Simulation summary

AlCrMoO6 (P42nm) by r²SCAN+U => zz component of the Al electric-field-gradient tensor in its principal axis system 0.55 ×10²¹ V/m², (Vxx − Vyy)/Vzz at the Al site 0.56, Al quadrupolar coupling constant CQ (absolute value) 1.95 MHz, position of the highest-frequency peak in the aluminum NQR spectrum 0.555 MHz, zz component of the Cr electric-field-gradient tensor in its principal axis system 0.17 ×10²¹ V/m², (Vxx − Vyy)/Vzz at the Cr site 0.52